compound	space group	theory	Drude ħω_p (rms average over x, y and z) [eV]	directionally averaged resistivity–mean free path product [10⁻¹⁶ Ω m²]	Hill-averaged Poisson ratio	longitudinal wave speed cL in a polycrystal [km s⁻¹]	vt (polycrystal) [km s⁻¹]	Debye temperature from elastic constants [K]
Ni₄TiMg	F4̄3m, cubic	PBEsol	2.506	20.17	0.292	6.419	3.478	501.1